First-principles data

| compound | space group | functional | result |
|---|---|---|---|
| O6PdPtSr2 | R-3 | r2SCAN meta-GGA | bulk modulus 163 GPa |
| IrLaO6Sr2 | P2_1/c | r2SCAN meta-GGA | density of states at the Fermi level with spin-orbit coupling 0.19 per eV per atom |